DFT results

compound  space group  theory  result
C14H12ClCoN11  P2_1  r2SCAN+rVV10  unit-cell volume (Z = 2) 806.5 Å³; volume per atom 10.34 Å³
Ba2Au4Zn3Ge  P-4m2  r2SCAN  unit cell volume (Z = 1) 225.9 Å³
Ni8Te3  P-3m1  r2SCAN+rVV10  unit-cell volume (11 atoms) 165.1 Å³; volume per atom 15.01 Å³
La2Ag5Al3  P-4m2  r2SCAN  unit cell volume (10 atoms) 218.3 Å³; volume per atom 21.83 Å³
Bi2Pt2Li3  R3m  r2SCAN+rVV10  cell volume (hexagonal axes) 390.2 Å³; number of atoms in the cell 21
Be3Si4CN6  R3  r2SCAN  volume of the unit cell (hexagonal axes, Z = 3) 362.9 Å³; volume per atom 8.640 Å³
TiBi2MgO6  R-3  SevenNet-0 (machine-learned potential)  unit cell volume (hexagonal axes) 384.0 Å³; number of formula units Z 3
MoTiS3  P2_1/m  MACE-MPA-0 (machine-learned potential)  volume of the conventional unit cell 169.8 Å³; number of atoms in the cell 10
RbNaYCl5  C2/c  r2SCAN+rVV10  volume of the conventional unit cell 987.5 Å³; number of atoms in the cell 32
α-Sn  -  CHGNet 0.3.0 (machine-learned potential)  volume of the conventional unit cell 294.9 Å³; number of atoms in the cell 8
MgGePAs  I2_12_12_1  r2SCAN  unit cell volume (Z = 4) 372.1 Å³
rhombohedral LaOF  R-3m  r2SCAN  cell volume (hexagonal axes, 18 atoms) 287.1 Å³; volume per atom 15.95 Å³
Sn2GeSiN4  Pma2  SevenNet-0 (machine-learned potential)  cell volume 220.7 Å³; number of formula units Z 2
Mn2La2RbO7  I4/mmm  r2SCAN+U  conventional cell volume 310.6 Å³; number of formula units Z 2; volume per atom 12.94 Å³
SnZr3C4  P-43m  PBE  unit cell volume 132.9 Å³; number of formula units Z 1; volume per atom 16.62 Å³
Zr4AlBi2N2  P63/mmc  r2SCAN  cell volume V 353.3 Å³; number of formula units Z 2; volume per atom 19.63 Å³
MoGe2  P6_222  HSE06  unit cell volume (Z = 3) 133.4 Å³
RhRu3  Pmm2  PET-OMat-S (machine-learned potential)  unit cell volume (Z = 1) 55.30 Å³
AgTl5O2Te  P4/mmm  MACE-MPA-0 (machine-learned potential)  unit cell volume (9 atoms) 276.9 Å³
Cs2NaGaBr6  Fm-3m  r2SCAN+rVV10  unit-cell volume (40 atoms) 1270 Å³
Ga4NiCs3  Pmmn  PBE  unit cell volume (16 atoms) 621.0 Å³; volume per atom 38.81 Å³
ordered HgSe0.5Te0.5  P3m1  LDA  cell volume (4 atoms) 122.3 Å³
Ag3LiNa2C6  R32  LDA  unit cell volume (hexagonal axes) 644.9 Å³; number of formula units Z 3; volume per atom 17.91 Å³
Cu3Mg2P  P6_3/mmc  PBEsol  unit cell volume 164.3 Å³; number of formula units Z 2
Ir3Pt  R-3m  vdW-DF3-opt2  cell volume (hexagonal axes) 349.7 Å³; number of atoms in the cell 24
TiGeSi  C2/c  r2SCAN  cell volume V (12 atoms) 178.8 Å³
PbAlPd6  Amm2  PBEsol  volume of the unit cell (Z = 6) 738.5 Å³
AuCd2Ag4Pd  R-3m  PBE  unit cell volume (hexagonal axes) 436.8 Å³; number of formula units Z 3
Ti2SrBaO6  Fm-3m  r2SCAN  volume of the conventional unit cell (40 atoms) 494.0 Å³
CdZn5S4Te2  Cm  PBEsol  cell volume 543.5 Å³; number of atoms in the cell 24; volume per atom 22.65 Å³
IrCdNaH6  F-43m  BLYP+D3(BJ)+SOC  unit cell volume 323.1 Å³; number of formula units Z 4
Sb4Ta2O11  P-1  r2SCAN  unit cell volume 499.0 Å³; number of formula units Z 2; volume per atom 14.68 Å³